First-principles data

NaN$_{3}$ (R$\bar{3}$m); WC; mean electron effective mass 1.49 m_e
rhombohedral perovskite KNbO$_{3}$, -0.75% biaxial strain in the (0001) plane; LAK; mean electron effective mass 1.05 m_e
CsCl-type CsBr (Pm$\bar{3}$m), at 8 GPa; GGA-PBEsol; mean electron effective mass 0.43 m_e
TlYTe$_{2}$ (R$\bar{3}$m); r²SCAN; mean electron effective mass 0.57 m_e
InTaN$_{2}$O (C2/m), at 12 GPa; GGA-PBEsol (remark: doubtful); mean electron effective mass 0.37 m_e
LiBa$_{2}$AgH$_{6}$ (P4/mmm), carriers: electrons; HSE06 with spin-orbit coupling where it matters; mean electron effective mass 0.56 m_e
chalcopyrite LiGaTe$_{2}$ (I$\bar{4}$2d), at 1 GPa; GGA-PBEsol; mean electron effective mass 0.47 m_e
CaZn$_{2}$As$_{2}$ (P$\bar{3}$m1), on the lattice of CaZn2P2; revPBE; mean electron effective mass 0.31 m_e
K4Cl3Br (R-3m), +1% biaxial strain in the (0001) plane; PBE+D3; mean electron effective mass 0.44 m_e
wurtzite AlN, +2% biaxial strain in the (0001) plane; RPBE+D3(BJ); mean electron effective mass 0.41 m_e
Sc$_{3}$Al$_{2}$InN$_{6}$ (Cm); SCAN; mean electron effective mass 0.46 m_e
BeZnSe$_{2}$ (R3m), +0.5% biaxial strain in the (0001) plane; GGA-PBEsol; mean electron effective mass 0.15 m_e
rutile SnO$_{2}$ (P4$_{2}$/mnm), +2.25% biaxial strain in the (001) plane; GGA-PBEsol; mean electron effective mass 0.18 m_e; vs experiment: unstrained SnO2 (P42/mnm): electron mass = 0.3 m_e (density-of-states)
CdZnTe2 (P-4m2); GGA-PBEsol; mean electron effective mass 0.07 m_e
T2-MgAl2C2 (P-3m1), +1% uniaxial strain along [11-20]; mBJ; mean electron effective mass 0.40 m_e
GaB2N2P (P3m1); GGA-PBE; mean electron effective mass 0.42 m_e